Calculated properties

Within DFT-HSE06, Zr<sub>8</sub>NiPdGa<sub>2</sub> [P422, No. 89] is found to have a volume of the unit cell (12 atoms) of 237.9 Å³ and a volume per atom of 19.83 Å³.
Within MACE-MPA-0 (machine-learned potential), Zr3TiN4 [R-3m] is found to have a unit-cell volume (hexagonal axes, 24 atoms) of 278.1 Å³.
W<sub>2</sub>MoO<sub>9</sub> [P-3m1, No. 164] was studied in DFT (LDA), where its cell volume V equals 162.3 Å³ and its number of formula units Z equals 1.
CaZrTeO<sub>6</sub> [P312, No. 149] was studied in TPSS, where its unit-cell volume (9 atoms) equals 126.4 Å³.